Calculated properties

When N_O in trirutile zinc antimonate (site 4f at 0.31 0.31 0, in the growth that favours it most) is calculated with r2SCAN with HSE06 band edges, the defect formation energy at the valence band maximum (q = +2) is 2.69 eV, the defect formation energy at the valence band maximum (q = 0) is 3.33 eV and the defect formation energy at the valence band maximum (q = -1) is 5.80 eV. When V_S in BeCd3S4 in I-42m (in the growth that favours it most) is calculated with r2SCAN with HSE06 band edges, the defect formation energy at the valence band maximum (q = +2) is -1.37 eV, the defect formation energy at the valence band maximum (q = +1) is 0.23 eV, the defect formation energy at the valence band maximum (q = 0) is 0.98 eV, the defect formation energy at the valence band maximum (q = -1) is 4.12 eV and the defect formation energy at the valence band maximum (q = -2) is 7.38 eV. We ran r2SCAN with HSE06 band edges on Sn_i in Sn3Ba4O10 in I4/mmm (in the growth that favours it most) (remark: further charges may be stable) and found that its defect formation energy at the valence band maximum (q = 0) is 6.22 eV. We ran r2SCAN with HSE06 band edges on O vacancy in BiCuOSe in P4/nmm (in the growth that favours it most) (remark: further charges may be stable) and found that its defect formation energy at the valence band maximum (q = 0) is 1.44 eV. We ran r2SCAN with HSE06 band edges on interstitial H in SrB2S4 in P21/c (in the growth that favours it most) and found that its defect formation energy at the valence band maximum (q = +1) is -0.21 eV and its defect formation energy at the valence band maximum (q = -1) is 2.69 eV. When Cl_O in hexagonal diyttrium dioxide sulfide (in the growth that favours it most) is calculated with r2SCAN with HSE06 band edges, the defect formation energy at the valence band maximum (q = +1) is -1.17 eV and the defect formation energy at the valence band maximum (q = -1) is 6.49 eV. We ran r2SCAN with HSE06 band edges on V_Se in HfCu2Te2Se in C2/m (in the growth that favours it most) (remark: further charges may be stable) and found that its defect formation energy at the valence band maximum (q = +2) is 2.93 eV, its defect formation energy at the valence band maximum (q = +1) is 3.15 eV, its defect formation energy at the valence band maximum (q = 0) is 2.89 eV, its defect formation energy at the valence band maximum (q = -1) is 3.94 eV and its defect formation energy at the valence band maximum (q = -2) is 5.56 eV. We ran r2SCAN with HSE06 band edges on interstitial Sr in Sr2NF in Fd-3m (in the growth that favours it most) (remark: further charges may be stable) and found that its defect formation energy at the valence band maximum (q = +2) is 2.26 eV. We ran r2SCAN with HSE06 band edges on La on Sr's site in SrGeO3 in P-1 (site 2i at 0.25 0.5 0.01, in the growth that favours it most) (remark: further charges may be stable) and found that its defect formation energy at the valence band maximum (q = +1) is -3.45 eV. We ran r2SCAN with HSE06 band edges on V_O in MoAgSbO6 in P-31c (in the growth that favours it most) (remark: further charges may be stable; The perfect crystal gains by a distortion that a defect or a carrier set off in another calculation, so it is probably unstable at 0 K, and these numbers are for the undistorted form) and found that its defect formation energy at the valence band maximum (q = +2) is -0.43 eV and its defect formation energy at the valence band maximum (q = 0) is 0.98 eV. When Ho on Mg's site in Mg8B5N10I in Imma (site 8i at 0.2 0.25 0.03, in the growth that favours it most) is calculated with r2SCAN with HSE06 band edges (remark: further charges may be stable), the defect formation energy at the valence band maximum (q = +1) is -1.62 eV and the defect formation energy at the valence band maximum (q = -1) is 5.92 eV. We ran r2SCAN with HSE06 band edges on Ti_i in strontium titanium trioxide (SrTiO3) in P4mm (in the growth that favours it most) (remark: further charges may be stable; By its imaginary polar vibration the perfect crystal would distort at 0 K, and these numbers are for the undistorted form) and found that its defect formation energy at the valence band maximum (q = +4) is -8.01 eV and its defect formation energy at the valence band maximum (q = +3) is -5.46 eV.